Simulation summary

Task: estimate the DFT-PBEsol result for rhombohedral Ca2Zn3S4Te in R3m.
Answer: wavenumber of the lowest-lying optical phonon at the Brillouin zone centre (negative if imaginary) -34.19 cm⁻¹

Q: What does MACE-MPA-0 (machine-learned potential) give for MgLu2SiO6 in R-3?
A: The wavenumber of the lowest-lying optical phonon at the Brillouin zone centre (negative if imaginary) is 91.29 cm⁻¹.

Q: What does MACE-MPA-0 (machine-learned potential) give for hexagonal AlInO3 in P6_3/mmc?
A: The wavenumber of the lowest-lying optical phonon at the Brillouin zone centre (negative if imaginary) is -178.7 cm⁻¹.

Q: What does MACE-MPA-0 (machine-learned potential) give for orthorhombic CuSbS in Pmn2_1?
A: The wavenumber of the lowest-lying optical phonon at the Brillouin zone centre (negative if imaginary) is 54.64 cm⁻¹.

Task: estimate the r²SCAN+D3(BJ) result for β-SrGeP2O8.
Answer: wavenumber of the lowest-lying optical phonon at the Brillouin zone centre (negative if imaginary) 62.45 cm⁻¹, mean clamped-ion dielectric constant 2.817 and orientationally averaged refractive index in the long-wavelength limit 1.679

Task: estimate the PET-OMat-S (machine-learned potential) result for tetragonal SrSnSSe in P4/mmm.
Answer: wavenumber of the lowest-lying optical phonon at the Brillouin zone centre (negative if imaginary) -112.1 cm⁻¹

Q: What does PET-OMat-S+D3(BJ) (machine-learned potential) give for tetragonal OF2 in I4_1/amd (at 0.5 gigapascals)?
A: The wavenumber of the lowest-lying optical phonon at the Brillouin zone centre (negative if imaginary) is -27.61 cm⁻¹.

Q: What does MACE-MPA-0 (machine-learned potential) give for trigonal Cd2OSe in P3m1 (at 1 gigapascals)?
A: The wavenumber of the lowest-lying optical phonon at the Brillouin zone centre (negative if imaginary) is 36.63 cm⁻¹.

Q: What does DFT (r2SCAN) give for antifluorite Mg2Sn in Fm-3m?
A: The wavenumber of the lowest-lying optical phonon at the Brillouin zone centre (negative if imaginary) is 194.6 cm⁻¹.

Task: estimate the hybrid DFT (HSE06) result for trigonal MgLaAg2Ga2 in P-3m1.
Answer: wavenumber of the lowest-lying optical phonon at the Brillouin zone centre (negative if imaginary) 61.42 cm⁻¹

Q: What does hybrid DFT (HSE06) give for tetragonal La4Au3Zn in P4/mmm (at 8 gigapascals)?
A: The wavenumber of the lowest-lying optical phonon at the Brillouin zone centre (negative if imaginary) is 39.17 cm⁻¹.

Q: What does DFT (r2SCAN) give for triclinic Sn3Pb5O12 in P1 (+1% equibiaxial strain in (001), other strain components zero)?
A: The wavenumber of the lowest-lying optical phonon at the Brillouin zone centre (negative if imaginary) is 42.64 cm⁻¹.

Task: estimate the PET-OMAD-S (machine-learned potential) result for tetragonal In2Al2AsSb3 in P-4m2 (in the In2Al2PSb3 lattice).
Answer: wavenumber of the lowest-lying optical phonon at the Brillouin zone centre (negative if imaginary) 43.60 cm⁻¹

Q: What does PET-OMat-S (machine-learned potential) give for Ir2CuGa in Fm-3m (on the lattice of Ir2CuAl)?
A: The wavenumber of the lowest-lying optical phonon at the Brillouin zone centre (negative if imaginary) is 118.6 cm⁻¹.

Task: estimate the hybrid DFT (HSE06) result for Cu3Au-type Mn3Ge (+2% equibiaxial strain in (001), other strain components zero) (remark: doubtful).
Answer: wavenumber of the lowest-lying optical phonon at the Brillouin zone centre (negative if imaginary) 139.7 cm⁻¹

Task: estimate the MACE-MPA-0 (machine-learned potential) result for rhombohedral Al7N2P4As in R3m.
Answer: wavenumber of the lowest-lying optical phonon at the Brillouin zone centre (negative if imaginary) 46.81 cm⁻¹

Q: What does MACE-MPA-0 (machine-learned potential) give for trigonal ZrNb3C2P2 in P3m1?
A: The wavenumber of the lowest-lying optical phonon at the Brillouin zone centre (negative if imaginary) is 101.8 cm⁻¹.

Q: What does DFT-PBEsol give for rhombohedral Sn5Ge2Si3 in R3m?
A: The wavenumber of the lowest-lying optical phonon at the Brillouin zone centre (negative if imaginary) is 27.09 cm⁻¹.

Task: estimate the r²SCAN+rVV10 result for triclinic SnGe3O4 in P1 (+1.5% (001) biaxial strain).
Answer: wavenumber of the lowest-lying optical phonon at the Brillouin zone centre (negative if imaginary) 93.58 cm⁻¹

Task: estimate the GAM result for chalcopyrite CdGeAs2 in I-42d (+3% uniaxial strain along [110]).
Answer: wavenumber of the lowest-lying optical phonon at the Brillouin zone centre (negative if imaginary) 47.33 cm⁻¹

Q: What does DFT (r2SCAN) give for rhombohedral AuCrO2 in R-3m (in the AuNiO2 lattice)?
A: The wavenumber of the lowest-lying optical phonon at the Brillouin zone centre (negative if imaginary) is 113.8 cm⁻¹.

Task: estimate the DFT-PBEsol result for trigonal CdTiTeO6 in P312.
Answer: wavenumber of the lowest-lying optical phonon at the Brillouin zone centre (negative if imaginary) 78.82 cm⁻¹, mean clamped-ion dielectric constant 5.003, orientationally averaged refractive index in the long-wavelength limit 2.237 and birefringence Δn (n_e − n_o) -0.331

Q: What does hybrid DFT (HSE06) give for RbMg4Sb3 in P4/mmm?
A: The wavenumber of the lowest-lying optical phonon at the Brillouin zone centre (negative if imaginary) is 36.79 cm⁻¹.

Task: estimate the DFT-PBEsol result for tetragonal TiTaWAl in P4mm.
Answer: wavenumber of the lowest-lying optical phonon at the Brillouin zone centre (negative if imaginary) 131.2 cm⁻¹, basal-plane ρ_e-ph at room temperature 41.81 μΩ-cm, phonon resistivity ρ_ph parallel to c at room temperature 53.25 μΩ-cm, total EPC strength λ 0.451 and electron MFP at room temperature 4.761 nm